Computed values

formula & space group & case & method & remark & result \\
\hline
SrFe12O19 & P63/mmc & - & LAK & - & spin magnetic moment of Fe 3.92 μB; spin magnetic moment of O 0.44 μB \\
orthorhombic calcium nickel platinum phosphide Ca2NiPtP2 & Pmc21, no. 26 & - & r2SCAN & - & ratio of bulk modulus to shear modulus 1.86; longitudinal wave speed cL 5.38 km s⁻¹; speed of sound (transverse waves) 3.01 km s⁻¹; average acoustic velocity 3.35 km s⁻¹; Debye temperature θD 376 K; κ_min 0.90 W/(m·K) \\
MgCdSe2 & Pna21 & - & HSEsol & - & cell volume per atom 26.9 Å³/atom \\
orthorhombic AtIBr2 & Cmc21, no. 36 & - & rVV10 & - & enthalpy of formation -0.45 eV per atom \\
tetragonal Mn-Zn-Ga compound Mn3ZnGa2 & P4/mmm, no. 123 & - & r2SCAN & - & Mn 3d projected DOS at the Fermi level (states/eV per Mn atom) 0.59; Zn 3d projected DOS at the Fermi level (states/eV per Zn atom) 0.012; Ga 4s projected DOS at the Fermi level (states/eV per Ga atom) 0.014; Ga 4p projected DOS at the Fermi level (states/eV per Ga atom) 0.22 \\
orthorhombic barium indium phosphide BaInP & Pnma, no. 62 & (100) face, 3.8 Å thick layer & SG4 & - & surface electron affinity χ 2.55 eV \\
TaIrGe & F-43m & - & r2SCAN & - & me* 0.30 mₑ \\
AuCuS & Cmcm & - & WC & - & enthalpy of formation 0.01 eV per atom \\
HfMnGa2 & Pnma & - & r2SCAN & - & Ga 4p orbital occupancy per atom 2.3; DOS-weighted average of E − EF over occupied Ga 4p states -3.35 eV \\
hexagonal hafnium gallium aluminum carbide Hf4GaAlC2 & P-6m2, no. 187 & - & r2SCAN & - & wavelength of the dip in R(λ) 480 nm; reflectance at the local minimum of the reflection spectrum 40 % \\
monoclinic Ag2ZnSiSSe3 & Cm, no. 8 & under biaxial strain of +1.2% in the (001) plane & GW (G0W0@r²SCAN) & - & calculated band-gap energy 1.87 eV \\
monoclinic C16H18O4 & P21/c, no. 14 & - & r²SCAN+SOC & - & magnitude of the valence-band spin splitting 0.00 meV; VB spin-splitting coefficient α 0.00 eV Å; conduction-electron spin splitting 0.00 meV; CB spin-splitting coefficient α 0.00 eV Å \\
monoclinic lithium manganese fluoride LiMnF4 & P21/c, no. 14 & - & r²SCAN+U & - & D_calc 3.50 g cm⁻³; E_hull (compound itself excluded from the hull) -17 meV/atom \\
tetragonal Rh-Pt compound Rh5Pt2 & I4/mmm, no. 139 & - & r2SCAN & - & D_calc 15.14 g cm⁻³; E_hull (compound itself excluded from the hull) 14 meV/atom; cohesive energy (E_coh) 5.52 eV per atom; N(EF) 1.39 per eV per atom \\
La2MgPtO6 & P21/c & N on O's site, site 4e at 0.26 0.71 0.04 & r²SCAN with HSE06 band edges & - & (0/−) thermodynamic transition level above the valence band edge 1.75 eV; (0/−) thermodynamic transition level below the conduction band edge 2.15 eV \\
Sr3HfGeO7 & I4mm & - & SCAN & - & calculated direct band gap 3.686 eV \\
trigonal potassium yttrium tantalum oxide K3YTa2O8 & P-3m1, no. 164 & - & r2SCAN & - & calculated minimum direct band gap with spin-orbit coupling 4.98 eV \\
P6/mmm LaCu2(0001) on P63/mmc Zr2N2S(0001) & - & - & r²SCAN+rVV10 & this method failed a lab check: work of separation & interfacial work of separation 1.58 J/m² \\
monoclinic Ag-Sn compound Ag2Sn & C2/m, no. 12 & - & r2SCAN & - & enthalpy of formation 0.09 eV per atom \\
tetragonal barium praseodymium zinc sulfide BaPr2ZnS5 & I4/mcm, no. 140 & 300 K & r2SCAN & - & frequency at which the normalised accumulated lattice thermal conductivity reaches 50% 40 cm⁻¹; frequency at which the normalised accumulated lattice thermal conductivity reaches 90% 133 cm⁻¹ \\
cubic francium sodium thallium fluoride Fr2NaTlF6 & Fm-3m, no. 225 & - & r²SCAN+D4+SOC & - & me* 0.66 mₑ \\
rhombohedral lanthanum silver telluride LaAg8Te6 & R-3, no. 148 & - & r²SCAN+rVV10 & - & cell volume per atom 26.2 Å³/atom \\
matlockite-type BaBrF & P4/nmm, no. 129 & - & r²SCAN+rVV10 & without LO-TO splitting & highest Γ-point phonon frequency 271 cm⁻¹ \\
orthorhombic MgMoTeO6 & P21212, no. 18 & - & r²SCAN+rVV10 & - & c-axis hole effective mass 3.0 mₑ; hole mass along the b-axis 5.5 mₑ; hole eff. mass (a direction) 7.0 mₑ \\
rhombohedral cadmium rhodium fluoride CdRhF6 & R-3, no. 148 & - & r2SCAN & - & Rh local moment 0.58 μB; F local moment 0.04 μB \\
CdSiP2 & I-42d & electrons & r²SCAN+SOC & - & (S²σ/τ)_max at room temperature 8.4 ×10¹⁰ W/(m K² s); (S²σ/τ)_max at T = 600 K 27 ×10¹⁰ W/(m K² s); (S²σ/τ)_max at T = 900 K 52 ×10¹⁰ W/(m K² s) \\
monoclinic MgSc2Se2S2 & C2, no. 5 & - & MACE-MPA-0+D3(BJ) (machine-learned potential) & - & enthalpy of formation -1.50 eV per atom \\
monoclinic potassium promethium bismuth selenide K2PmBiSe4 & P2/m, no. 10 & - & r²SCAN+rVV10 shifted to the HSE06 gap & - & refractive index at 589 nm approximately along c* 2.65; refractive index at 589 nm in a direction 5° from the a axis 2.97; refractive index along the b axis at 589 nm 3.03 \\
orthorhombic magnesium cadmium sulfide MgCd2S3 & Cmc21, no. 36 & 300 K & r2SCAN & - & cubic force at classical thermal amplitudes (% of harmonic) 24; 4ph percentage of the scattering rate of heat-carrying modes 17; percentage of lattice thermal conductivity from wave-like tunnelling 1 \\
cubic ErHO & F-43m, no. 216 & - & r²SCAN shifted to the HSE06 gap & 4f levels left out & zero-frequency electronic refractive index 2.03; electronic contribution to the dielectric constant 4.12; index of refraction at 589 nm 2.08; Abbe no. 33; photon energy at which the direct absorption coefficient reaches 1 μm⁻¹ 5.57 eV; calculated absorption edge offset above Eg 0.53 eV \\
monoclinic nickel germanide NiGe & C2/m, no. 12 & under biaxial strain of +0.5% in the (001) plane & PBEsol & - & calculated band-gap energy 0.00 eV \\
cubic titanium carbide (100) on a C-type lutetium pyrosilicate (110) substrate & - & - & r²SCAN+rVV10 & - & shortest interatomic distance across the interface 2.08 Å; interface dipole 0.09 eV \\